When C1 Mo2 Sn1 (P-6m2) (at the lattice parameters of Mo2GaC) is calculated with PBEsol+DMFT, the largest lasting moment of a d shell in the paramagnet is 0.123 μB, the largest instantaneous moment of a d shell is 1.739 μB and the mass enhancement of the quasiparticles is 1.106.
When (NH4)2CO3·H2O (Pnma) is calculated with r²SCAN+rVV10 shifted to the HSE06 gap, the refractive index at 589 nm (along a) is 1.51, the refractive index at 589 nm (along b) is 1.42 and the refractive index at 589 nm (along c) is 1.51.
When C4H12O3Si (P21/c) is calculated with r²SCAN+rVV10, the calculated least direct gap is 5.49 eV.
We ran DFT-r2SCAN on YSc2Cu4Ge2Si2 (Immm) and found that its resistivity times mean free path along worst axis is 49.1 ×10⁻¹⁶ Ω m².
When Bi5 Sn3 Tb1 (P3m1) (ISPIN = 1) is calculated with r²SCAN+rVV10, the density is 8.29 g/cm³ and the states at Fermi level is 0.164 per eV per atom.
We ran PBEsol+DMFT on Rh2 S6 Sr1 (P-31m) and found that its largest lasting moment of a d shell in the paramagnet is 0.111 μB, its largest instantaneous moment of a d shell is 1.202 μB and its mass enhancement of the quasiparticles is 1.096.
We ran DFT-HSE06 on Zr2TiIr2In3 (Amm2) and found that its volume is 19.2 Å³/atom.
We ran r²SCAN + spin-orbit coupling on Co1 Pt2 Sc4 (R-3m) and found that its orbital moments (spins along [0.50 1 0.27], Co) is 0.054 μB and its orbital moments (spins along a, Co) is 0.051 μB.
We ran r²SCAN+rVV10 on W5Si3(110) on trigonal SiO2(01-11) and found that its shortest distance across is 1.85 Å.
When Y2Fe3Ni (R-3m) is calculated with DFT-r2SCAN, the plasma frequency is 3.48 eV, the rms Fermi velocity is 3.25 ×10⁵ m/s, the resistivity times mean free path is 15.4 ×10⁻¹⁶ Ω m², the lowest plasma frequency is 3.34 eV, the highest plasma frequency is 3.54 eV and the resistivity times mean free path along best axis is 14.4 ×10⁻¹⁶ Ω m².
We ran DFT-r2SCAN on Ba5LaO6 (C2/m) and found that its shear modulus is 39.8 GPa, its Young's modulus is 103 GPa, its Poisson ratio is 0.29, its density is 6.25 g/cm³, its hydrostatic bulk modulus is 80.8 GPa and its universal anisotropy index is 0.02.
We ran DFT-r2SCAN on Co1 Ni2 (Immm) and found that its largest atomic moment is 2.03 μB, its magnetisation is 1.20 T, its size of the spin polarisation at Fermi level is 64 % and its lead of parallel spins over the best other order is 91 meV per magnetic atom.